Computed values

1. Ac₃CoO₆ in Cmc2₁: r²SCAN+U effective mass of electrons along the crystallographic b axis 14 m₀, me*[100] 16 m₀, electron effective mass along [001] 24 m₀
2. Sr₃Mn₂TaO₉ in P3̄m1: r²SCAN+U effective mass of electrons in the (001) plane 0.89 m₀, electron effective mass along [001] 1.3 m₀
3. Sr₂MnN₃ in Cmce: r2SCAN effective mass of electrons along the crystallographic b axis 1.6 m₀, electron effective mass along [001] 1.8 m₀, me*[100] 2.0 m₀
4. Ba₂Ge₂Se₅ in Pnma: r²SCAN+rVV10 effective mass of electrons along the crystallographic b axis 0.52 m₀, me*[100] 0.77 m₀, electron effective mass along [001] 0.81 m₀
5. MnSn(PO₄)₂ in P2₁/m: r²SCAN+U effective mass of electrons along the crystallographic b axis 0.43 m₀, effective mass mn* for electrons 4° away from the c axis 0.77 m₀, effective electron mass at 4° to the a* axis 0.89 m₀
6. Cu₂HfSeS₂ in C2/m: r2SCAN effective mass of electrons along the crystallographic b axis 0.33 m₀, electron effective mass along a direction 12° from [101] 1.1 m₀, effective mass mn* for electrons 25° away from the c axis 2.2 m₀
7. Cs₂SrCd₂S₄ in C2/m: r²SCAN+rVV10 effective mass of electrons along the crystallographic b axis 0.28 m₀, electron mass 6° off the a-axis 0.31 m₀, electron effective mass at 6° from c* 0.40 m₀
8. CsTb₂Ag₃Te₅ in Cmcm: r²SCAN+rVV10 me*[100] 0.24 m₀, electron effective mass along [001] 1.5 m₀, effective mass of electrons along the crystallographic b axis 1.9 m₀
9. K₃Ce₂AcS₆ in C2/m: r²SCAN+rVV10 effective electron mass at 14° to the a* axis 7.8 m₀, effective mass mn* for electrons 14° away from the c axis 9.0 m₀, effective mass of electrons along the crystallographic b axis 9.2 m₀
10. NpSn₂F₈ in C2/m: r²SCAN+rVV10 effective mass of electrons along the crystallographic b axis 12 m₀
11. SrTcO₄F in C2/m: r2SCAN electron effective mass along a direction 18° from [101̄] 3.1 m₀, [101]-direction electron mass 4.0 m₀, effective mass of electrons along the crystallographic b axis 4.1 m₀
12. C10H16N4O7Zn in P-1: r²SCAN+rVV10 electron effective mass at 7° from c* 3.6 m₀, electron effective mass at 10° from the b axis 7.4 m₀, effective electron mass at 13° to the a* axis 9.3 m₀
13. CsTlTiCl₆ in P312: r²SCAN+rVV10 effective mass of electrons in the (001) plane 20 m₀, electron effective mass along [001] 18 m₀
14. Sr₂CuUO₆ in C2/m: r2SCAN effective mass of electrons along the crystallographic b axis 36 m₀, effective mass mn* for electrons 5° away from the c axis 42 m₀
15. Sn2WO5 in P21/c: r²SCAN+rVV10 effective electron mass at 2° to the a* axis 1.3 m₀, effective mass of electrons along the crystallographic b axis 2.0 m₀, effective mass mn* for electrons 2° away from the c axis 3.3 m₀
16. Nb4Co5Bi5 in I-4: r2SCAN effective mass of electrons in the (001) plane 2.2 m₀, electron effective mass along [001] 1.6 m₀
17. C₁₆H₈F₄I₂N₂O₂ in P1̄: r²SCAN+rVV10 electron effective mass along a direction 20° from [110] 0.82 m₀, electron effective mass along a direction 15° from [11̄0] 2.8 m₀
18. KTlPb₂Cl₈ in P2/m: r²SCAN+rVV10 electron effective mass along a direction 7° from [101] 0.58 m₀, electron effective mass along a direction 8° from [101̄] 1.7 m₀, effective mass of electrons along the crystallographic b axis 39 m₀
19. WMoSe₂S₂ in P3m1: r²SCAN+rVV10 effective mass of electrons in the (001) plane 0.43 m₀
20. CePuO4 in R-3m: r2SCAN effective mass of electrons in the (001) plane 4.0 m₀, electron effective mass along [001] 8.1 m₀
21. AcScTeO6 in P312: r2SCAN effective mass of electrons in the (001) plane 0.54 m₀, electron effective mass along [001] 0.62 m₀
22. KNiPaS3 in Cmcm: r2SCAN me*[100] 4.8 m₀
23. La2CoAlO6 in R-3: r²SCAN+U effective mass of electrons in the (001) plane 1.5 m₀, electron effective mass along [001] 1.4 m₀
24. GaSe2 in Pm: r²SCAN+rVV10 effective mass of electrons along the crystallographic b axis 0.17 m₀, electron effective mass at 17° from c* 0.40 m₀, electron mass 17° off the a-axis 0.45 m₀
25. SbP₅O₁₄ in Pnma: r2SCAN electron effective mass along [001] 1.3 m₀, me*[100] 2.8 m₀, effective mass of electrons along the crystallographic b axis 10 m₀
26. CsCdIBr₂ in P2₁/m: r²SCAN+rVV10 [101]-direction electron mass 0.40 m₀, effective mass of electrons along the crystallographic b axis 0.46 m₀, [101̄]-direction electron mass 0.56 m₀
27. MgBeS₂ in P4̄m2: r2SCAN effective mass of electrons in the (001) plane 0.40 m₀, electron effective mass along [001] 0.77 m₀
28. CaCuO(AsO₄) in P2₁2₁2₁: r2SCAN me*[100] 4.9 m₀, effective mass of electrons along the crystallographic b axis 7.9 m₀, electron effective mass along [001] 8.2 m₀
29. Ba₂LaInSe₅ in Cmc2₁: r²SCAN+rVV10 me*[100] 0.17 m₀, electron effective mass along [001] 0.28 m₀, effective mass of electrons along the crystallographic b axis 0.53 m₀
30. BaNiO2 in Cmcm: r²SCAN+U electron effective mass along [001] 1.1 m₀, me*[100] 1.8 m₀, effective mass of electrons along the crystallographic b axis 3.0 m₀
31. CaPTe₃ in P2₁/c: r²SCAN+rVV10 effective mass of electrons along the crystallographic b axis 0.67 m₀, electron effective mass along a direction 25° from [101] 0.69 m₀, electron effective mass along a direction 8° from [101̄] 1.8 m₀
32. Sc₃AlSe₆ in Cmc2₁: r2SCAN me*[100] 0.49 m₀, effective mass of electrons along the crystallographic b axis 2.0 m₀, electron effective mass along [001] 3.0 m₀